Calculated properties

| compound | space group | method | unit cell volume (hexagonal axes, Z = 3) [Å³] |
|---|---|---|---|
| SrThF6 | R-3 | PET-MAD-S 1.6 (machine-learned potential) | 594.3 |